Q: What does PBEsol give for MnCoSi4 (space group P4/mmm)?
A: The total moment μ_tot is 0.05 μB per formula unit.

Task: estimate the r2SCAN result for scandium(II) oxide (ScO) (space group Fm3̄m).
Answer: total magnetic moment 0.00 μB per formula unit

Q: What does PBEsol give for Fe₆NO (space group R3̄) (remark: another spin order may be lower)?
A: The total magnetic moment is 11.63 μB/formula unit.

Q: What does PBE give for AlO₃V (space group Pnma)?
A: The magnetic moment is 2.0 μB/formula unit.

Task: estimate the PBE result for ErGe₂Ru₂ (space group I4/mmm) (remark: 4f moments left out).
Answer: magnetic moment per formula unit 0.00 μB

Task: estimate the r2SCAN result for cesium metatitanate (Cs₂TiO₃) (space group Cmce).
Answer: total magnetic moment 0.00 μB per formula unit

Q: What does PBE give for As₅RbTh₄ (space group R3̄m)?
A: The total magnetic moment per formula unit is 0.00 μB.

Task: estimate the r2SCAN+rVV10 result for Te₃YZr₂ (space group C2/m).
Answer: magnetic moment 0.00 μB per formula unit